TASK gives BeTe [F-43m] a directionally averaged hole effective mass (harmonic mean) of 0.283 mₑ.